Formula  Symmetry  System  Functional  Remark  Result
Ir₁₁Zn₆B₅  Pmm2  -  r2SCAN  -  N(EF) 0.25 per eV per atom
NiPtTe3  R-3m  -  HSE06  -  theoretical E_gap 0.00 eV
In₅As₃Se₃  Pmm2  -  r2SCAN+rVV10  -  theoretical density 5.39 g/cm³; formation energy with respect to competing phases 15 meV per atom; atomisation energy per atom 3.26 eV per atom
a-(TiO₂)₀.₆(Lu₂O₃)₀.₂₅(ZrO₂)₀.₁₅  -  -  r2SCAN+rVV10  a learned potential made the glass; this method failed its lab check; its conductivities tend to be low  Allen–Feldman thermal conductivity κAF at 300 K 0.856 W/(m K); α(300 K) 0.335 mm²/s
Sr4Mn3Ge3O15  P63/m  -  r2SCAN+U  -  main component Vzz of the EFG tensor at Mn -1.38 ×10²¹ V/m²; Mn quadrupolar asymmetry parameter ηQ 0.58; Mn NQCC (absolute value) 11.0 MHz; frequency of the uppermost Mn NQR line 3.13 MHz; main component Vzz of the EFG tensor at Ge 4.21 ×10²¹ V/m²; Ge quadrupolar asymmetry parameter ηQ 0.03
a-As₁₃Se₈₇ (at.%)  -  -  r2SCAN with HSE06's shift  a learned potential made the glass; this method failed a lab check: Tauc gap, between like materials  theoretical Tauc-plot optical bandgap 1.369 eV
TiVN  P3m1  neutral N vacancy (Vac_N), 27-atom cell  BEEF-vdW  -  average DOS within approximately ±0.4 eV of the Fermi level 0.672 states/eV per atom
CoTa₂Se₆  P1̄  -  r2SCAN+rVV10  -  Co-site μ_spin magnitude (incl. SOC) 1.18 μ_B; total spin magnetic moment with spin-orbit coupling 0.79 μB per formula unit